* Ba2SiPo2S2 in P2_1/m, monoclinic: r²SCAN+rVV10 field gradient Vzz (Si) 1.12 ×10²¹ V/m², field gradient's asymmetry (Si) 0.19, field gradient Vzz (S) 9.90 ×10²¹ V/m², field gradient's asymmetry (S) 0.06, quadrupole coupling size (S) 16.6 MHz, highest NQR line (S) 8.31 MHz
* ScGaGe in Cmmm, orthorhombic: r2SCAN meta-GGA field gradient Vzz (Sc) 0.91 ×10²¹ V/m², field gradient's asymmetry (Sc) 0.55, quadrupole coupling size (Sc) 4.84 MHz, highest NQR line (Sc) 1.01 MHz, field gradient Vzz (Ge) 14.6 ×10²¹ V/m², field gradient's asymmetry (Ge) 0.58